crystal, space group, theory, distance to the next valence band [eV]
TiV(PO4)3, R3c, r²SCAN, 0.00